First-principles data

Crystal  Space group  Method  Imaginary part of the dielectric constant due to interband transitions at 0.5 eV  Imaginary part of the dielectric constant due to interband transitions at 0.75 eV  Imaginary part of the dielectric constant due to interband transitions at 1 eV  Imaginary part of the dielectric constant due to interband transitions at 1.25 eV  Imaginary part of the dielectric constant due to interband transitions at 1.5 eV  Imaginary part of the dielectric constant due to interband transitions at 2 eV
CaSc2S3  P-3m1  DFT (r2SCAN)  11  2.6  6.0  38  12  2.8